According to r²SCAN+U, MnCoAc2O6 in C2/m, no. 12 has an energy by which FM order is favored over the best competing order of 36 meV per magnetic atom. According to r²SCAN, NiMn2Li3P3 in P4/nmm, no. 129 has an energy by which FM order is favored over the best competing order of -562 meV per magnetic atom. At the r²SCAN+U level, RhMnO3 in R3, no. 146 shows an energy by which FM order is favored over the best competing order of 22 meV per magnetic atom. According to r²SCAN+rVV10, FeSr2As2 in Ibam, no. 72 has an energy by which FM order is favored over the best competing order of -15 meV per magnetic atom. At the r²SCAN+U+rVV10 level, Fe2K3Cl9 in C2, no. 5 shows an energy by which FM order is favored over the best competing order of -60 meV per magnetic atom. According to r²SCAN+rVV10, NiN2H6Cl2 in Cm, no. 8 has an energy by which FM order is favored over the best competing order of -80.3 meV per magnetic atom. According to r²SCAN, Cu2AsO4F in C2/c, no. 15 has an energy by which FM order is favored over the best competing order of -16 meV per magnetic atom. At the r²SCAN level, Mn2Ba9O9 in I4/mmm, no. 139 shows an energy by which FM order is favored over the best competing order of -98.2 meV per magnetic atom. At the r²SCAN level, SnPdTi in P63/mmc, no. 194 shows an energy by which FM order is favored over the best competing order of -30 meV per magnetic atom. According to r²SCAN+U, La2CoO4 in I4/mmm has an energy by which FM order is favored over the best competing order of -104 meV per magnetic atom. According to r²SCAN+U, CoMgO2 in C2/c, no. 15 has an energy by which FM order is favored over the best competing order of -33 meV per magnetic atom. According to r²SCAN+U, TiCrCs2Cl6 in C2/m, no. 12 (remark: the magnetic order is undecided) has an energy by which FM order is favored over the best competing order of -92 meV per magnetic atom. According to r²SCAN+U, Ca2CoFeO6 in P21/c has an energy by which FM order is favored over the best competing order of 16.5 meV per magnetic atom. At the r²SCAN+U level, NaNiRuO4 in P-1 shows an energy by which FM order is favored over the best competing order of -96 meV per magnetic atom. According to r²SCAN+U, CrMgRb2F6 in Cmmm, no. 65 has an energy by which FM order is favored over the best competing order of -2 meV per magnetic atom. At the r²SCAN+U level, LiVF3 in Pmn21 shows an energy by which FM order is favored over the best competing order of -12 meV per magnetic atom.